First-principles data

| crystal | space group | method | result |
|---|---|---|---|
| RbSn(SO4)2 | #147 | r²SCAN shifted to the HSE06 gap | theoretical energy difference ΔE (absorption onset minus band gap) 3.07 eV; E_onset (direct absorption, α = 10/μm) 4.44 eV; direct contribution to the absorption coefficient at 589 nm 0.00 per μm; ideal solar cell efficiency for a 0.5 μm thick absorber with direct absorption only 0.0 % |
| TlMnCrS3 | #11 | r²SCAN shifted to the HSE06 gap | theoretical energy difference ΔE (absorption onset minus band gap) 0.39 eV; E_onset (direct absorption, α = 10/μm) 2.33 eV; direct contribution to the absorption coefficient at 589 nm 3.4 per μm; ideal solar cell efficiency for a 0.5 μm thick absorber with direct absorption only 19.1 % |
| AgPb2PaS5 | #36 | r²SCAN+rVV10 shifted to the HSE06 gap | theoretical energy difference ΔE (absorption onset minus band gap) 0.35 eV; E_onset (direct absorption, α = 10/μm) 2.77 eV; direct contribution to the absorption coefficient at 589 nm 0.00 per μm; ideal solar cell efficiency for a 0.5 μm thick absorber with direct absorption only 12.8 % |
| RbTl2BSe3 | P21/m | r²SCAN+rVV10 shifted to the HSE06 gap | theoretical energy difference ΔE (absorption onset minus band gap) 0.47 eV; E_onset (direct absorption, α = 10/μm) 2.73 eV; direct contribution to the absorption coefficient at 589 nm 0.28 per μm; ideal solar cell efficiency for a 0.5 μm thick absorber with direct absorption only 15.0 % |
| Li2NpS3 | #12 | r²SCAN shifted to the HSE06 gap | theoretical energy difference ΔE (absorption onset minus band gap) 0.09 eV; E_onset (direct absorption, α = 10/μm) 3.55 eV; direct contribution to the absorption coefficient at 589 nm 0.00 per μm; ideal solar cell efficiency for a 0.5 μm thick absorber with direct absorption only 10.4 % |
| Li2BaSb2 | #139 | r²SCAN+rVV10 shifted to the HSE06 gap | theoretical energy difference ΔE (absorption onset minus band gap) 0.61 eV; direct contribution to the absorption coefficient at 589 nm 31 per μm; ideal solar cell efficiency for a 0.5 μm thick absorber with direct absorption only 2.4 % |
| Cs3Ag2O4 | #63 | r²SCAN shifted to the HSE06 gap | theoretical energy difference ΔE (absorption onset minus band gap) 0.04 eV; E_onset (direct absorption, α = 10/μm) 2.10 eV; ideal solar cell efficiency for a 0.5 μm thick absorber with direct absorption only 15.5 % |
| Pb2CuO2Cl2 | #139 | r²SCAN+rVV10 shifted to the HSE06 gap | theoretical energy difference ΔE (absorption onset minus band gap) 0.15 eV; E_onset (direct absorption, α = 10/μm) 3.04 eV; direct contribution to the absorption coefficient at 589 nm 0.00 per μm; ideal solar cell efficiency for a 0.5 μm thick absorber with direct absorption only 6.2 % |
| Cu3GaAl2Se6 | #5 | r²SCAN shifted to the HSE06 gap | theoretical energy difference ΔE (absorption onset minus band gap) 0.12 eV; E_onset (direct absorption, α = 10/μm) 2.89 eV; direct contribution to the absorption coefficient at 589 nm 2.1 per μm; ideal solar cell efficiency for a 0.5 μm thick absorber with direct absorption only 21.3 % |
| Rb2BaHg2Se4 | C2/m | r²SCAN+rVV10 shifted to the HSE06 gap | theoretical energy difference ΔE (absorption onset minus band gap) 0.07 eV; E_onset (direct absorption, α = 10/μm) 2.71 eV; direct contribution to the absorption coefficient at 589 nm 5.4 per μm; ideal solar cell efficiency for a 0.5 μm thick absorber with direct absorption only 26.8 % |
| NaCoMnSe3 | #11 | r²SCAN shifted to the HSE06 gap | theoretical energy difference ΔE (absorption onset minus band gap) 0.54 eV; E_onset (direct absorption, α = 10/μm) 1.14 eV; direct contribution to the absorption coefficient at 589 nm 26 per μm; ideal solar cell efficiency for a 0.5 μm thick absorber with direct absorption only 11.2 % |
| C20H14Cl6Hg3N4 | #2 | r²SCAN+rVV10 shifted to the HSE06 gap | theoretical energy difference ΔE (absorption onset minus band gap) 0.17 eV; E_onset (direct absorption, α = 10/μm) 2.77 eV; direct contribution to the absorption coefficient at 589 nm 0.00 per μm; ideal solar cell efficiency for a 0.5 μm thick absorber with direct absorption only 8.3 % |